Calculated properties

PtO2 (P63mc), +2% biaxial strain in the (0001) plane by LDA -> E_strain 12.84 meV atom⁻¹, average in-plane stress (σ_xx + σ_yy)/2 (tensile > 0) 9.169 GPa
MgGaF5 (No. 20), (130) surface, outermost layer F, subsurface F and Ga by r2SCAN -> height of occupied surface states above the valence-band maximum (VBM) 1.51 eV, tensile surface stress τ averaged over in-plane directions 0.3 N/m